Hf$_{3}$TiC$_{3}$N [Amm2] by GGA-PBEsol → cell volume per atom 11.5 Å³/atom
Ba$_{7}$I$_{2}$Cl$_{12}$ [P$\bar{6}$] by r2SCAN+rVV10 → cell volume per atom 30.9 Å³/atom